* Hf$_4$ZrS$_5$Se$_5$ (P3m1, No. 156): HSE06+D3(BJ) mean electron mass 0.64 m_e